Calculations on C3H4N4 in P-1 with r²SCAN+rVV10 yield a F_vib(50 K) of 205 meV per atom, a F_vib(100 K) of 204 meV per atom, a F_vib(200 K) of 198 meV per atom, a F_vib(298 K) of 189 meV per atom, a F_vib(600 K) of 143 meV per atom and a F_vib(1000 K) of 45 meV per atom.

With HSE06, we obtain for ZnBeGe2As4 in I-4 a CBM effective mass of 0.21 m0.

With r²SCAN, we obtain for TaTiGeC in P-6m2 an average imaginary part of the interband relative permittivity (800–2500 nm) of 31.

With r²SCAN+rVV10, we obtain for C11H13BrN2O in P21 a magnitude of the Br quadrupole coupling constant of 548 MHz and a highest Br NQR frequency of 274 MHz.

With r²SCAN, we obtain for Zn3Au2Pd4 in C2/m an electronic density of states N(EF) with SO coupling of 0.32 per eV per atom.

With r²SCAN, we obtain for ZnSr4Ba in P4/mmm a theoretical density of 3.18 g/cm^3.

Calculations on NaCo(SO4)F·2H2O in P21/m with r²SCAN+U yield an rms displacement of H along the a axis at 298 K of 0.189 Å, a square root of the b-axis mean-square displacement of H at 298 K of 0.179 Å, a u_rms of H along c at 298 K of 0.165 Å, an rms displacement of S along the a axis at 298 K of 0.094 Å, a square root of the b-axis mean-square displacement of S at 298 K of 0.101 Å and a u_rms of S along c at 298 K of 0.085 Å.

Calculations on Fe16Ta6Ge7 in Fm-3m with r²SCAN+DMFT at 600 K with a fixed double counting yield a proportion of states on the magnetic ions at the poorer edge of the DMFT band gap, defined as 0 if the gap is absent or set by a broad band of 0.00 %.